Calculated properties

DFT-r2SCAN gives Fe₁₀CoPd [C2/m] a density of electronic states g(E) within roughly 0.4 eV on either side of the Fermi level of 0.535 states/eV per atom, a DOS spin polarization near EF of -52.00 % and a maximum spin magnetic moment on a single atom of 3.019 μ_B.

DFT-r2SCAN predicts that Ga₅P₃Se₂S [Pmm2] has a C11 of 135 GPa, a C12 of 15.0 GPa, a C13 of 38.8 GPa, a C22 of 136 GPa, a C23 of 38.8 GPa and a C33 of 93.3 GPa.

DFT-r2SCAN predicts that CuAl₃As₂Se₂ [P4̄m2] has a crystallographic density Dx of 4.22 g cm⁻³, an E_compound − E_competing phases of 10 meV per atom and a cohesive energy Ec of 3.86 eV per atom.

r2SCAN+U shifted to the HSE06 gap predicts that FeMoO₄F [C2/c] has a refractive index at 589 nm for light polarized along c of 2.00, a refractive index along the b axis at 589 nm of 2.06 and a n(589 nm) for E ⊥ bc of 2.13.

DFT-r2SCAN gives PtCu₂Au [Fm3̄m] a mean Bader atomic volume of platinum of 17.8 Å3, a mean Bader atomic volume of copper of 10.2 Å3 and a mean Bader atomic volume of gold of 17.2 Å3.

DFT-r2SCAN predicts that delta′-Ti₂N ([001] axis strained uniaxially by +1.2%) has a mean lateral strain ε_lat of -0.201 %.

ensemble Monte Carlo (on r2SCAN's valleys corrected by HSE06) predicts that Cu2CdSiSe4 [I-42m] has a relative decrease in electron velocity between the peak-velocity field and twice that field of 25 %, an electron vd,max of 1.61 10⁷ cm/s, a field strength at which the electron drift velocity rises to 90% of its maximum of 13 kV/cm, a MC-simulated electron mobility μn along the applied field of 1300 cm²/(V s), a field E_peak of maximum electron drift velocity of 18 kV/cm and an average electron energy at 100 kV/cm of 0.793 eV.

DFT-r2SCAN gives C15 LaMg₂(100) surface [Fd3̄m] (top layer half a layer of Mg, then La) a vertical relaxation of surface magnesium (negative towards the centre of the slab) of -0.20 Å.

DFT-r2SCAN gives Rh₂In₂Sn [P4/mbm] a density of electronic states g(E) within roughly 0.2 eV on either side of the Fermi level of 0.433 states/eV per atom.

DFT-r2SCAN gives Sr₃Ag₄In₇ [C2/m] a Drude plasma energy ħΩ_p of 3.80 eV, an rms Fermi velocity ⟨v_F²⟩^(1/2) of 5.62 ×10⁵ m/s, a product of resistivity and mean free path of 21.2 ×10⁻¹⁶ Ω m², a min. plasma freq. of 3.13 eV, a maximum plasma frequency of 4.54 eV and a resistivity–mean free path product along the best axis of 15.0 ×10⁻¹⁶ Ω m².

DFT-r2SCAN gives MgGaInSe₂STe [P1] an average volume per atom of 27.9 Å3/atom.

r2SCAN + SOC predicts that ZnIn₂CrF₆ [I4/mmm] has a MAE density of 0.42 MJ/m³, a magneto-crystalline anisotropy energy E_MCA of 0.38 meV per magnetic atom, an anisotropy field of 3.3 T, a magnetic hardness parameter κ of 2.29, a BH_max limit of 20 kJ/m³ and a spin contribution to the magnetization of 0.32 T.